trigonal TiNb2CN2 [P3m1]; BEEF-vdW; conventional cell volume (6 atoms): 65.37 Å³
tetragonal erbium silver telluride (ErAgTe2) [P-421m]; DFT (r2SCAN); cell volume (8 atoms): 235.8 Å³
WNi6Zn [P4/mmm]; PET-OMat-S (machine-learned potential); cell volume: 92.87 Å³; number of atoms in the cell: 8
trigonal manganese bromide (MnBr2) [P-3m1]; r2SCAN+U+rVV10; volume of the unit cell: 80.61 Å³; number of atoms in the cell: 3